DFT results

Within r2SCAN, harmonic, LiV2N3 in #63 is found to have a ratio of the frequencies just above and just below the lowest phonon gap in r2SCAN (1 for a gapless spectrum) of 1, a zero-point energy EZP from r2SCAN phonons of 75.6 meV atom⁻¹ and a harmonic vibrational entropy at 298 K from r2SCAN of 90.0 J/(mol K).

Within DFT (r2SCAN), ZrPtSi2 in #63 is found to have a distance to the convex hull of 42 meV atom⁻¹, an E_coh of 6.06 eV atom⁻¹, a D(EF) of 0.16 per eV per atom, a bare Sommerfeld coefficient of 1.48 mJ/(mol K²), a ρ of 8.66 g cm⁻³ and a formation energy with SOC of -0.882 eV atom⁻¹.